At the r²SCAN level, Y9Sn3PTe5 [No. 5] (far pair) (remark: doubtful: the reference from which the result counts may be unsound) shows an interaction energy of the pair (negative for attraction) of 0.038 eV.
At the AM05 level, Cs4In2SeCl9 [I4/mmm] (middle pair) (remark: doubtful: it includes the strain energy of another functional's geometry) shows an interaction energy of the pair (negative for attraction) of -0.150 eV.